At the OFR2 level, intermetallic Zr$_3$Ir$_2$RhAl$_3$ (space group P-62m) shows a volume of the conventional unit cell of 153.2 Å³ and a number of atoms in the cell of 9.

According to r2SCAN, intermetallic GdMnNi$_4$ (space group F-43m) has a unit cell volume of 329.0 Å³, a number of formula units Z of 4 and a volume per atom of 13.71 Å³.

According to SevenNet-0 (machine-learned potential), Li2BiNbO6 (space group R3) has a conventional cell volume (hexagonal axes) of 347.5 Å³, a number of atoms in the cell of 30 and a volume per atom of 11.58 Å³.

According to LDA, Ba3Si2 (space group P43212) has a volume of the unit cell (20 atoms) of 627.3 Å³.

At the SOGGA level, Ti$_4$ZnInC$_2$ (titanium zinc indium carbide) (space group P-6m2) shows a unit cell volume of 111.7 Å³ and a number of formula units Z of 1.

At the r2SCAN+rVV10 level, C5H3Ag2N2O5V (space group P-1) shows a conventional cell volume (Z = 4) of 783.4 Å³.

According to PBEsol, intermetallic ZrAuAl$_2$ (space group Cmcm) has a cell volume V of 280.1 Å³ and a number of formula units Z of 4.

According to PBE0, intermetallic Rh$_2$TiSn (space group I4/mmm) has a unit cell volume (8 atoms) of 122.6 Å³ and a volume per atom of 15.32 Å³.